Q: What does r2SCAN+rVV10 give for BiSb3Te6 (No. 166)?
A: The vibrational entropy (50 K) is 105 J/(mol K), the vibrational entropy (100 K) is 236 J/(mol K), the vibrational entropy (200 K) is 397 J/(mol K), the vibrational entropy (298 K) is 494 J/(mol K), the vibrational entropy (600 K) is 667 J/(mol K) and the vibrational entropy (1000 K) is 794 J/(mol K).

Q: What does r2SCAN give for Ba2Si (Fm-3m)?
A: The vibrational entropy (50 K) is 30.9 J/(mol K), the vibrational entropy (100 K) is 67.5 J/(mol K), the vibrational entropy (200 K) is 114.0 J/(mol K), the vibrational entropy (298 K) is 142.8 J/(mol K), the vibrational entropy (600 K) is 194.4 J/(mol K) and the vibrational entropy (1000 K) is 232.5 J/(mol K).

Task: estimate the r2SCAN result for Zr3Cu (P4/mmm).
Answer: vibrational entropy (50 K) 18.4 J/(mol K), vibrational entropy (100 K) 57.6 J/(mol K), vibrational entropy (200 K) 116.0 J/(mol K), vibrational entropy (298 K) 153.6 J/(mol K), vibrational entropy (600 K) 222.0 J/(mol K) and vibrational entropy (1000 K) 272.8 J/(mol K)

Q: What does r2SCAN give for metallic rhodium (Rh)?
A: The vibrational entropy (50 K) is 1.8 J/(mol K), the vibrational entropy (100 K) is 8.9 J/(mol K), the vibrational entropy (200 K) is 22.1 J/(mol K), the vibrational entropy (298 K) is 31.2 J/(mol K), the vibrational entropy (600 K) is 48.1 J/(mol K) and the vibrational entropy (1000 K) is 60.7 J/(mol K).
In the lab, it shows a standard entropy of 7.53 cal/(mol K) (fcc).

Q: What does r2SCAN+U give for NiZrTeO6 (P-31c)?
A: The vibrational entropy (50 K) is 11.7 J/(mol K), the vibrational entropy (100 K) is 40.5 J/(mol K), the vibrational entropy (200 K) is 106.2 J/(mol K), the vibrational entropy (298 K) is 165.6 J/(mol K), the vibrational entropy (600 K) is 297.9 J/(mol K) and the vibrational entropy (1000 K) is 406.8 J/(mol K).

Q: What does r2SCAN+rVV10 give for SbSiSe3 (No. 148)?
A: The vibrational entropy (50 K) is 30.0 J/(mol K), the vibrational entropy (100 K) is 76.5 J/(mol K), the vibrational entropy (200 K) is 143.0 J/(mol K), the vibrational entropy (298 K) is 187.5 J/(mol K), the vibrational entropy (600 K) is 271.0 J/(mol K) and the vibrational entropy (1000 K) is 334.0 J/(mol K).

Task: estimate the r2SCAN+rVV10 result for Ba2Cu2ZrSe5 (C2/m).
Answer: vibrational entropy (50 K) 60 J/(mol K), vibrational entropy (100 K) 164 J/(mol K), vibrational entropy (200 K) 312 J/(mol K), vibrational entropy (298 K) 406 J/(mol K), vibrational entropy (600 K) 577 J/(mol K) and vibrational entropy (1000 K) 704 J/(mol K)

Task: estimate the r2SCAN+U result for SrNi2F6 (P-31m).
Answer: vibrational entropy (50 K) 18.9 J/(mol K), vibrational entropy (100 K) 63.0 J/(mol K), vibrational entropy (200 K) 153.9 J/(mol K), vibrational entropy (298 K) 225.9 J/(mol K), vibrational entropy (600 K) 369.9 J/(mol K) and vibrational entropy (1000 K) 482.4 J/(mol K)

Task: estimate the r2SCAN result for potassium amidosulfonate (KNH2SO3) (No. 57).
Answer: vibrational entropy (50 K) 17.6 J/(mol K), vibrational entropy (100 K) 51.2 J/(mol K), vibrational entropy (200 K) 104.0 J/(mol K), vibrational entropy (298 K) 144.0 J/(mol K), vibrational entropy (600 K) 236.8 J/(mol K) and vibrational entropy (1000 K) 320.0 J/(mol K)

Task: estimate the r2SCAN result for brannerite-type zinc metavanadate (ZnV2O6) (No. 12).
Answer: vibrational entropy (50 K) 11.7 J/(mol K), vibrational entropy (100 K) 43.2 J/(mol K), vibrational entropy (200 K) 112.5 J/(mol K), vibrational entropy (298 K) 171.0 J/(mol K), vibrational entropy (600 K) 301.5 J/(mol K) and vibrational entropy (1000 K) 408.6 J/(mol K)

Q: What does r2SCAN give for LaBiO3 (No. 161)?
A: The vibrational entropy (50 K) is 19.5 J/(mol K), the vibrational entropy (100 K) is 49.5 J/(mol K), the vibrational entropy (200 K) is 103.0 J/(mol K), the vibrational entropy (298 K) is 143.5 J/(mol K), the vibrational entropy (600 K) is 224.0 J/(mol K) and the vibrational entropy (1000 K) is 286.0 J/(mol K).

Q: What does r2SCAN+rVV10 give for InGeSe3 (No. 162)?
A: The vibrational entropy (50 K) is 27.0 J/(mol K), the vibrational entropy (100 K) is 73.5 J/(mol K), the vibrational entropy (200 K) is 143.0 J/(mol K), the vibrational entropy (298 K) is 189.0 J/(mol K), the vibrational entropy (600 K) is 274.0 J/(mol K) and the vibrational entropy (1000 K) is 337.0 J/(mol K).

Q: What does r2SCAN+U give for CaV4O10 (No. 25)?
A: The vibrational entropy (100 K) is 68 J/(mol K), the vibrational entropy (200 K) is 177 J/(mol K), the vibrational entropy (298 K) is 274 J/(mol K), the vibrational entropy (600 K) is 489 J/(mol K) and the vibrational entropy (1000 K) is 669 J/(mol K).

Task: estimate the r2SCAN result for Pd2Ga2Al (P-3m1).
Answer: vibrational entropy (50 K) 16.5 J/(mol K), vibrational entropy (100 K) 58.0 J/(mol K), vibrational entropy (200 K) 125.5 J/(mol K), vibrational entropy (298 K) 171.0 J/(mol K), vibrational entropy (600 K) 255.5 J/(mol K) and vibrational entropy (1000 K) 318.5 J/(mol K)

Q: What does r2SCAN+U give for Na4NiTeO6 (No. 2)?
A: The vibrational entropy (50 K) is 11 J/(mol K), the vibrational entropy (100 K) is 50 J/(mol K), the vibrational entropy (200 K) is 148 J/(mol K), the vibrational entropy (298 K) is 234 J/(mol K), the vibrational entropy (600 K) is 418 J/(mol K) and the vibrational entropy (1000 K) is 564 J/(mol K).

Task: estimate the r2SCAN result for ScFe2Si2 (Pbcm).
Answer: vibrational entropy (50 K) 3.0 J/(mol K), vibrational entropy (100 K) 20.0 J/(mol K), vibrational entropy (200 K) 68.0 J/(mol K), vibrational entropy (298 K) 107.5 J/(mol K), vibrational entropy (600 K) 188.0 J/(mol K) and vibrational entropy (1000 K) 250.0 J/(mol K)

Task: estimate the r2SCAN result for Zr5AgSb3 (No. 193).
Answer: vibrational entropy (50 K) 32.4 J/(mol K), vibrational entropy (100 K) 113.4 J/(mol K), vibrational entropy (200 K) 241.2 J/(mol K), vibrational entropy (298 K) 325.8 J/(mol K), vibrational entropy (600 K) 478.8 J/(mol K) and vibrational entropy (1000 K) 593.1 J/(mol K)

Q: What does r2SCAN+rVV10 give for magnesium telluride (MgTe) (No. 160)?
A: The vibrational entropy (50 K) is 14.2 J/(mol K), the vibrational entropy (100 K) is 31.6 J/(mol K), the vibrational entropy (200 K) is 58.2 J/(mol K), the vibrational entropy (298 K) is 76.2 J/(mol K), the vibrational entropy (600 K) is 110.0 J/(mol K) and the vibrational entropy (1000 K) is 135.2 J/(mol K).
Experimentally, MgTe (phase not stated) has a standard entropy of 74.48 J/(mol K) (298.15 K).

Task: estimate the r2SCAN result for calcium hexafluoroplatinate(IV) (CaPtF6) (No. 148).
Answer: vibrational entropy (50 K) 26.4 J/(mol K), vibrational entropy (100 K) 68.8 J/(mol K), vibrational entropy (200 K) 146.4 J/(mol K), vibrational entropy (298 K) 207.2 J/(mol K), vibrational entropy (600 K) 332.0 J/(mol K) and vibrational entropy (1000 K) 430.4 J/(mol K)

Task: estimate the r2SCAN+rVV10 result for Ba4TeS3 (Cmmm).
Answer: vibrational entropy (50 K) 53.6 J/(mol K), vibrational entropy (100 K) 140.8 J/(mol K), vibrational entropy (200 K) 261.6 J/(mol K), vibrational entropy (298 K) 337.6 J/(mol K), vibrational entropy (600 K) 475.2 J/(mol K) and vibrational entropy (1000 K) 576.0 J/(mol K)

Q: What does r2SCAN give for La2GeO4(CO3) (No. 2)?
A: The vibrational entropy (50 K) is 18 J/(mol K), the vibrational entropy (100 K) is 63 J/(mol K), the vibrational entropy (200 K) is 152 J/(mol K), the vibrational entropy (298 K) is 222 J/(mol K), the vibrational entropy (600 K) is 377 J/(mol K) and the vibrational entropy (1000 K) is 506 J/(mol K).

Q: What does r2SCAN+rVV10 give for BSeF (R3m)?
A: The vibrational entropy (50 K) is 7.5 J/(mol K), the vibrational entropy (100 K) is 21.3 J/(mol K), the vibrational entropy (200 K) is 46.8 J/(mol K), the vibrational entropy (298 K) is 66.9 J/(mol K), the vibrational entropy (600 K) is 110.4 J/(mol K) and the vibrational entropy (1000 K) is 146.1 J/(mol K).

Task: estimate the r2SCAN+rVV10 result for Sr3BiN (No. 221).
Answer: vibrational entropy (50 K) 34.0 J/(mol K), vibrational entropy (100 K) 84.5 J/(mol K), vibrational entropy (200 K) 154.5 J/(mol K), vibrational entropy (298 K) 200.0 J/(mol K), vibrational entropy (600 K) 284.5 J/(mol K) and vibrational entropy (1000 K) 348.0 J/(mol K)

Q: What does r2SCAN give for Na2Mg(SeO4)2·2H2O (No. 2)?
A: The vibrational entropy (50 K) is 27 J/(mol K), the vibrational entropy (100 K) is 93 J/(mol K), the vibrational entropy (200 K) is 224 J/(mol K), the vibrational entropy (298 K) is 334 J/(mol K), the vibrational entropy (600 K) is 578 J/(mol K) and the vibrational entropy (1000 K) is 787 J/(mol K).